First-principles data

compound & space group & system & theory & remark & result \\
\hline
Y4CuSe2S & P2/m & - & r2SCAN & - & energy above hull 31 meV/atom; cohesive energy 5.19 eV/atom; states at Fermi level 0.61 per eV per atom; unenhanced Sommerfeld coefficient 11.60 mJ/(mol K²); density 5.45 g/cm³ \\
Cs7Au5O2 & Immm & - & r2SCAN & - & isochoric heat capacity (50 K) 255 J/(mol K); isochoric heat capacity (100 K) 301 J/(mol K); isochoric heat capacity (200 K) 328 J/(mol K); isochoric heat capacity (298 K) 337 J/(mol K); isochoric heat capacity (600 K) 346 J/(mol K); isochoric heat capacity (1000 K) 349 J/(mol K) \\
Nb3Fe8Sn intermetallic & P3m1 & - & r2SCAN & - & energy above hull 53 meV/atom; cohesive energy 5.01 eV/atom; states at Fermi level 0.84 per eV per atom; unenhanced Sommerfeld coefficient 23.8 mJ/(mol K²); density 8.44 g/cm³; formation energy with spin-orbit coupling -0.023 eV/atom \\
Tl3Sc3PaS8 & R-3m & - & r2SCAN+rVV10 & - & vibrational entropy (50 K) 96 J/(mol K); vibrational entropy (100 K) 214 J/(mol K); vibrational entropy (200 K) 408 J/(mol K); vibrational entropy (298 K) 542 J/(mol K); vibrational entropy (600 K) 794 J/(mol K); vibrational entropy (1000 K) 982 J/(mol K) \\
Cu2Se3 & R-3m & on the lattice of Cu2Te3 & PBEsol+DMFT & - & electronic heat capacity coefficient γ 6.610 mJ/(mol K²) \\
amorphous Si0.89Zr0.11O2 & - & - & r2SCAN+rVV10 & a learned potential made the glass; the cells have voids & vibrational entropy at 300 K 1.78 k_B per atom; zero-point energy 101 meV/atom \\
MgPt5Te & P4/mmm & - & r2SCAN & - & energy above hull 33 meV/atom; cohesive energy 5.07 eV/atom; states at Fermi level 0.18 per eV per atom; unenhanced Sommerfeld coefficient 2.94 mJ/(mol K²); density 15.68 g/cm³; formation energy with spin-orbit coupling -0.395 eV/atom \\
olivine MgNiSiO4 & - & - & r2SCAN+U & - & vibrational entropy (50 K) 2.8 J/(mol K); vibrational entropy (100 K) 16.8 J/(mol K); vibrational entropy (200 K) 59.5 J/(mol K); vibrational entropy (298 K) 101.5 J/(mol K); vibrational entropy (600 K) 199.5 J/(mol K); vibrational entropy (1000 K) 282.1 J/(mol K) \\
amorphous Al0.76Mg0.24O1.38 & - & - & r2SCAN+rVV10 & a learned potential made the glass & vibrational entropy at 300 K 1.66 k_B per atom; zero-point energy 87.7 meV/atom \\
CaGaGe3 (calcium gallium germanide) & P21/m & - & r2SCAN & - & energy above hull 112 meV/atom; cohesive energy 3.58 eV/atom; states at Fermi level 0.20 per eV per atom; unenhanced Sommerfeld coefficient 2.40 mJ/(mol K²); density 4.81 g/cm³ \\
ScHf3Nb2 intermetallic & P-62m & - & PBEsol+DMFT & - & electronic heat capacity coefficient γ 22.068 mJ/(mol K²) \\
PbCuIrO5 (lead copper iridium oxide) & C2/c & - & r2SCAN & - & energy above hull 80 meV/atom; cohesive energy 4.38 eV/atom; states at Fermi level 0.15 per eV per atom; unenhanced Sommerfeld coefficient 2.88 mJ/(mol K²); density 8.64 g/cm³; formation energy with spin-orbit coupling -0.847 eV/atom \\
Y3InS2 (yttrium indium sulfide) & P63/mmc & element: In, at: M & r2SCAN, harmonic, at constant volume & - & harmonic heat capacity at 298 K by r2SCAN 139.8 J/(mol K) \\
Sc4Rh2PtZn intermetallic & R-3m & - & r2SCAN & - & energy above hull 29 meV/atom; cohesive energy 5.22 eV/atom; states at Fermi level 0.46 per eV per atom; unenhanced Sommerfeld coefficient 8.56 mJ/(mol K²); density 7.77 g/cm³; formation energy with spin-orbit coupling -0.948 eV/atom \\
Ti4InN2S & P-6m2 & - & PBEsol+DMFT & - & electronic heat capacity coefficient γ 11.752 mJ/(mol K²) \\
BaSr10Ca2 intermetallic & Fmmm & - & r2SCAN & - & energy above hull 62 meV/atom; cohesive energy 1.81 eV/atom; states at Fermi level 1.07 per eV per atom; unenhanced Sommerfeld coefficient 32.9 mJ/(mol K²); density 2.41 g/cm³ \\